crystal, space group, functional, result
Nb2CAs MAX phase, No. 194, MACE-MPA-0 (machine-learned potential), cell volume 116.9 Å³; number of formula units Z 2
Bi3Te2S, No. 164, r²SCAN+rVV10, cell volume 388.2 Å³; number of atoms in the cell 12
CuVBr3, No. 63, r²SCAN+U+rVV10, conventional cell volume (Z = 4) 510.0 Å³; volume per atom 25.50 Å³
nickel(IV) oxide (NiO2), No. 58, r2SCAN, unit cell volume 51.30 Å³; number of atoms in the cell 6
cubic calcium metastannate, -, RPBE, unit cell volume 69.86 Å³; number of formula units Z 1; volume per atom 13.97 Å³
MgAg2SnS4, P-42m, SOGGA, unit cell volume (8 atoms) 183.4 Å³; volume per atom 22.92 Å³
Janus SnSSe, P3m1, PBEsol+D3(BJ), cell volume V (3 atoms) 67.40 Å³; volume per atom 22.47 Å³
MgPt, No. 198, r2SCAN, conventional cell volume (Z = 4) 128.2 Å³
La2Sc2PbSi, No. 107, PBEsol, volume of the unit cell (12 atoms) 320.1 Å³; volume per atom 26.68 Å³
Co4InSn4Pb3, No. 38, r²SCAN+rVV10, unit cell volume (Z = 2) 449.4 Å³
Ga4Al2O9, No. 165, r2SCAN, unit-cell volume 277.8 Å³; number of formula units Z 2; volume per atom 9.260 Å³
hafnium indium carbide MAX phase, No. 194, r2SCAN, volume of the conventional unit cell 140.6 Å³; number of atoms in the cell 8; volume per atom 17.58 Å³
LuCu3S3, No. 148, r2SCAN, unit-cell volume (hexagonal axes) 712.3 Å³; number of formula units Z 6; volume per atom 16.96 Å³
Pt2CuAl, No. 47, SCAN, cell volume V (Z = 1) 53.35 Å³
lithium pertechnetate (LiTcO4), No. 216, HSEsol, volume of the conventional unit cell (Z = 4) 582.2 Å³
double perovskite NaBa2O6I, -, HSEsol, conventional cell volume (40 atoms) 561.5 Å³; volume per atom 14.04 Å³